Calculated properties

[r2SCAN+rVV10] ScUSe4 (scandium uranium selenide) (P2/m): absolute local spin moment on U including SOC = 1.24 μ_B
[r²SCAN] TaVPt2 (P4/mmm): absolute local spin moment on V including SOC = 1.16 μ_B
[r²SCAN] Zr-Ti-Au compound Zr3Ti2Au3 (P6_3/mcm): absolute local spin moment on Zr including SOC = 0.18 μ_B, absolute local spin moment on Ti including SOC = 0.32 μ_B, total spin moment (SOC included) = 1.85 μB per formula unit
[r²SCAN] CoNiIr2 (Cm): absolute local spin moment on Co including SOC = 1.90 μ_B, absolute local spin moment on Ni including SOC = 0.44 μ_B, absolute local spin moment on Ir including SOC = 0.16 μ_B